Computed values

- Zn2TeS [Cm], Zn vacancy, site 2a at 0.23 0 0.75: HSE06 transition level above valence band (-1/-2) 0.63 eV, transition level below conduction band (-1/-2) 1.47 eV
- CuMgAs [P4/nmm], Cu_Mg defect: HSE06 transition level above valence band (0/-1) 0.00 eV, transition level below conduction band (0/-1) 0.23 eV
- Ga2MgSiN4 [I-42m], Tm_Mg defect: r²SCAN with HSE06 band edges (remark: 4f levels left out) transition level above valence band (+1/0) 4.15 eV, transition level below conduction band (+1/0) 0.05 eV
- A-La2O3, Zr_La-N_O associate: HSE06 (remark: the host may rearrange around N_O–Zr_La(+5); N_O–Zr_La(+5) may not be converged) transition level above valence band (+5/+3) 1.61 eV, transition level below conduction band (+5/+3) 3.69 eV
- Sr2YTaO6 [P21/c], Ni on Ta's site: r²SCAN with HSE06 band edges (remark: further charges may be stable) transition level above valence band (0/-1) 1.17 eV, transition level below conduction band (0/-1) 4.30 eV, transition level above valence band (-1/-2) 2.96 eV, transition level below conduction band (-1/-2) 2.52 eV
- Sn3O4 [P42/mbc], C_O defect, 8h position, fractional coordinates 0.1, 0.62, 0: r²SCAN with HSE06 band edges (remark: further charges may be stable) transition level above valence band (-1/-2) 1.41 eV, transition level below conduction band (-1/-2) 0.95 eV
- 2H-SnS2 [P-3m1], P_S defect: HSE06 (remark: further charges may be stable) transition level above valence band (+3/+1) 1.08 eV, transition level below conduction band (+3/+1) 1.32 eV, transition level above valence band (+1/-1) 1.17 eV, transition level below conduction band (+1/-1) 1.23 eV
- LaSiO glass (atomic ratio La:Si:O = 18.2:18.2:63.6), vanadium-for-La substitution, averaged over sites: r2SCAN (remark: the same calculation in HSE06 failed its lab check; a learned potential made the glass) transition level above valence band (+2/+1) 1.21 eV, transition level above valence band (+1/0) 2.15 eV, transition level above valence band (0/-1) 3.22 eV
- α-AlF3 [R-3c], interstitial Ru: HSE06 (remark: further charges may be stable) transition level above valence band (+4/+3) 0.60 eV, transition level below conduction band (+4/+3) 9.92 eV, transition level above valence band (+3/+2) 3.17 eV, transition level below conduction band (+3/+2) 7.35 eV, transition level above valence band (+2/+1) 5.26 eV, transition level below conduction band (+2/+1) 5.26 eV
- SiC [P3m1], Al_C defect, Wyckoff position 1c at (2/3, 1/3, 0.95): HSE06 (remark: further charges may be stable) transition level above valence band (0/-1) 1.87 eV, transition level below conduction band (0/-1) 0.77 eV; vs measured: SiC (6H, P63mc): defect level above the valence band 239 meV (for Al, acceptor), defect level above the valence band 0.257 eV (for Al, acceptor, optical ionisation energy)
- VAlO4 [P-1], H_i defect: DD-RSH-CAM transition level above valence band (+1/0) 3.07 eV, transition level below conduction band (+1/0) 3.54 eV
- YSbS3 [P21/m], F_S defect, site multiplicity 2, Wyckoff letter e, coordinates 0.81 0.25 0.97: r²SCAN+rVV10 with HSE06 band edges transition level above valence band (+1/-1) 1.03 eV, transition level below conduction band (+1/-1) 0.35 eV
- ordered MgSn0.5Si0.5P2 [I-4], V_P defect: HSE06 (remark: further charges may be stable) transition level above valence band (+3/+1) 0.16 eV, transition level below conduction band (+3/+1) 2.18 eV, transition level above valence band (+1/0) 1.24 eV, transition level below conduction band (+1/0) 1.10 eV, transition level above valence band (0/-1) 1.58 eV, transition level below conduction band (0/-1) 0.77 eV
- AuNa2Sb [Cmcm], Ba_Au defect: r²SCAN+rVV10 with HSE06 band edges (remark: further charges may be stable) transition level above valence band (+1/0) 0.66 eV, transition level below conduction band (+1/0) 0.01 eV
- Nb4CsBr11 [Pmma], O_Br defect, 4j site at (0.09, 0.5, 0.22): r²SCAN+rVV10 with HSE06 band edges transition level above valence band (+1/0) 0.10 eV, transition level below conduction band (+1/0) 0.99 eV
- Mg2GeO4 [Pnma], Li on Mg's site, site 4a at 0 0 0: r²SCAN with HSE06 band edges (remark: further charges may be stable) transition level above valence band (0/-1) 1.78 eV, transition level below conduction band (0/-1) 3.69 eV